First-principles data

| compound | symmetry | system | functional | remark | surface ionization energy [eV] |
|---|---|---|---|---|---|
| tetragonal niobium iridium indium antimonide Nb$_{2}$Ir$_{2}$InSb | No. 122 | (101) slab, terminated by NbSb over Ir, from the bulk band edges | DFT-r2SCAN | - | 4.35 |
| triclinic RbH$_{2}$I$_{3}$O$_{9}$ | No. 1 | (001) slab, terminated by I (out of HI) over O (out of IO$_{2}$) and O, from the bulk band edges | DFT-r2SCAN | - | 5.89 |
| half-Heusler TiNiSn | - | (111) slab, terminated by Sn over Ni, from the bulk band edges | DFT-r2SCAN | - | 4.41 |
| Na4LiI5 | Immm | (010) surface, 12.7 Å film | DFT-r2SCAN | - | 6.24 |
| scheelite-type PbWO$_{4}$ | No. 88 | (101) slab | r2SCAN+rVV10 | - | 6.14 |
| monoclinic C$_{2}$H$_{4}$LiO$_{5}$P | No. 14 | (001) slab, terminated by H over LiO, from the bulk band edges | r2SCAN+rVV10 | - | 7.24 |
| laihunite (Fe$_{3}$Si$_{2}$O$_{8}$) | - | (100) slab, terminated by O over FeSiO$_{2}$, from the bulk band edges | r2SCAN+U | - | 6.84 |
| orthorhombic Rb$_{2}$TeSe$_{2}$ | No. 36 | (010) slab, terminated by Rb over Rb and 2 Se, from the bulk band edges | r2SCAN+rVV10 | - | 3.22 |
| cubic ordered Mg$_{0.25}$Cd$_{0.75}$Te | No. 215 | (110) slab, terminated by Cd$_{2}$Te$_{2}$ over MgCdTe$_{2}$, from the bulk band edges | r2SCAN+rVV10 | - | 5.75 |
| monoclinic hafnium manganese oxide HfMnO$_{4}$ | No. 13 | (010) slab, film thickness 15.4 Å | DFT-r2SCAN | not the ground state | 7.49 |
| RbLiF2 | C2/c | (110) surface, ending in LiF over RbF, from the bulk band edges | DFT-r2SCAN | - | 7.70 |
| triclinic Sr$_{2}$Sc$_{2}$(B$_{2}$O$_{5}$)(BO$_{3}$)$_{2}$ | No. 2 | (01$\bar{1}$) slab, terminated by Sr over O, from the bulk band edges | DFT-HSE06 | - | 6.39 |